We ran r2SCAN+U on NiSn(BO3)2 (R-3, no. 148) and found that its volume of the unit cell (hexagonal axes) is 284.1 Å³, its number of formula units Z is 3 and its volume per atom is 9.470 Å³.
We ran r2SCAN meta-GGA on Y6PtSn2 (P-62m) and found that its volume of the unit cell is 251.3 Å³ and its number of atoms in the cell is 9.
When Hf2CdN (Cmcm) is calculated with r2SCAN meta-GGA, the volume of the unit cell is 261.9 Å³ and the number of formula units Z is 4.
When HfV6Rh (P4/nmm, no. 129) is calculated with r2SCAN meta-GGA, the volume of the unit cell is 231.5 Å³ and the number of atoms in the cell is 16.
When InGa2AlAs4 (Amm2, no. 38) is calculated with DFT (PBEsol), the volume of the unit cell is 384.5 Å³ and the number of formula units Z is 2.
We ran r2SCAN meta-GGA on Cu3SbS4 (P-43m, no. 215) and found that its volume of the unit cell is 155.1 Å³ and its number of formula units Z is 1.
We ran r2SCAN+D4 on W6Mo (R-3m, no. 166) and found that its volume of the unit cell (hexagonal axes, Z = 3) is 331.8 Å³.
We ran r2SCAN+U on Na2NiPdF6 (P21/c, no. 14) and found that its volume of the unit cell is 243.4 Å³, its number of formula units Z is 2 and its volume per atom is 12.17 Å³.
We ran r2SCAN+SOC on Sn3Te2Se (R32) and found that its volume of the unit cell (hexagonal axes, Z = 3) is 551.2 Å³.
When delta-CsPbI3 (Pnma) is calculated with WC, the volume of the unit cell is 875.4 Å³ and the number of atoms in the cell is 20.
We ran DFT (PBEsol) on FeCoNi (P3m1, no. 156) and found that its volume of the unit cell (Z = 1) is 31.98 Å³.
When Cd2SSe (P3m1, no. 156) is calculated with DFT (PBEsol) (remark: doubtful), the volume of the unit cell is 105.9 Å³ and the number of formula units Z is 1.
When Pb2CdSSe2 (I4mm, no. 107) is calculated with PET-MAD-S 1.6 (machine-learned potential), the volume of the unit cell is 318.6 Å³ and the number of formula units Z is 2.
When Be2GeSiAs4 (P2221, no. 17) is calculated with r2SCAN+rVV10, the volume of the unit cell is 307.0 Å³ and the number of atoms in the cell is 16.
When Ca2Zn6Sn (P-3m1, no. 164) is calculated with r2SCAN meta-GGA, the volume of the unit cell is 174.5 Å³ and the number of formula units Z is 1.
When SiGe (I-4m2, no. 119) is calculated with PET-MAD-S 1.6 (machine-learned potential), the volume of the unit cell is 67.63 Å³, the number of formula units Z is 2 and the volume per atom is 16.91 Å³.
We ran r2SCAN+rVV10 on Li4CaLaSbTe2Se (P3m1, no. 156) and found that its volume of the unit cell (Z = 1) is 258.4 Å³ and its volume per atom is 25.84 Å³.
When K3AuSe2 (R-3c, no. 167) is calculated with DFT (PBE), the volume of the unit cell (hexagonal axes, 36 atoms) is 1300 Å³.
We ran PET-OMat-S (machine-learned potential) on Sc2In2Al3N7 (R3m, no. 160) and found that its volume of the unit cell (hexagonal axes, Z = 3) is 446.0 Å³.
When MgZnPb2P4O16 (C2/m, no. 12) is calculated with SevenNet-0 (machine-learned potential), the volume of the unit cell (48 atoms) is 607.5 Å³.
When CaRh3InGe (P-6m2, no. 187) is calculated with HSE06 hybrid DFT, the volume of the unit cell is 111.0 Å³, the number of atoms in the cell is 6 and the volume per atom is 18.50 Å³.
We ran DFT (PBEsol) on V2O3 (Ia-3, no. 206) and found that its volume of the unit cell (80 atoms) is 802.6 Å³.
When CaSnO3 (Pnma) is calculated with HSE06 hybrid DFT, the volume of the unit cell (Z = 4) is 246.8 Å³ and the volume per atom is 12.34 Å³.
We ran HSE06 hybrid DFT on LaAcAl2O6 (Fm-3m) and found that its volume of the unit cell is 444.0 Å³, its number of formula units Z is 4 and its volume per atom is 11.10 Å³.
We ran r2SCAN meta-GGA on SnGe2SiO8 (Immm, no. 71) and found that its volume of the unit cell is 231.2 Å³ and its number of atoms in the cell is 24.
When ReMn6Ir6 (I4mm) is calculated with r2SCAN meta-GGA, the volume of the unit cell is 360.1 Å³ and the number of formula units Z is 2.
We ran PET-OMat-S (machine-learned potential) on Sc4In2AsTe (Cmmm, no. 65) and found that its volume of the unit cell is 390.4 Å³, its number of formula units Z is 2 and its volume per atom is 24.40 Å³.
When Ni2GaSn3 (Fd-3m, no. 227) is calculated with DFT (PBE), the volume of the unit cell is 1809 Å³ and the number of formula units Z is 16.
When Ba2NbPbO6 (Amm2, no. 38) is calculated with r2SCAN meta-GGA, the volume of the unit cell is 325.8 Å³ and the number of atoms in the cell is 20.
We ran HSE06 hybrid DFT on Be5Zr (P6/mmm, no. 191) and found that its volume of the unit cell is 61.83 Å³ and its number of atoms in the cell is 6.
We ran r2SCAN meta-GGA on RbNaMnF5 (Pmmm) and found that its volume of the unit cell (8 atoms) is 133.2 Å³.
When HfMo (Cmmm, no. 65) is calculated with DFT (PBE), the volume of the unit cell is 73.47 Å³ and the number of atoms in the cell is 4.